InNV2 (R3m) by r²SCAN → formation energy -0.69 eV per atom
BiCe2NO (I-4m2) by r²SCAN → formation energy -2.18 eV per atom
MnFeSc2O6 (P31m) by r²SCAN → formation energy -2.87 eV per atom
Au3Ga2In2 (C2/m) by r²SCAN → formation energy -0.18 eV per atom
CdCsO9P3 (Pnma) by r²SCAN → formation energy -2.29 eV per atom
C4H6N14Ni (P-1) by r²SCAN+rVV10 → formation energy 0.21 eV per atom
ScPbIO6 (P312) by MACE-MPA-0 (machine-learned potential) → formation energy -1.65 eV per atom
Cl5Na2OW (I4mm) by GGA-PBEsol → formation energy -1.43 eV per atom
cubic ZrO2 (Fm-3m) by MACE-MPA-0 (machine-learned potential) → formation energy -3.45 eV per atom; vs experiment: ZrO2 (monoclinic, P21/c): formation enthalpy = -1100.6 kJ/mol (298 K)
La3O7Sb (P-1) by r²SCAN → formation energy -3.14 eV per atom
Pd2TaTi (P4mm) by r²SCAN → formation energy -0.49 eV per atom
Pd4PtCu7 (P-3m1) by r²SCAN → formation energy -0.08 eV per atom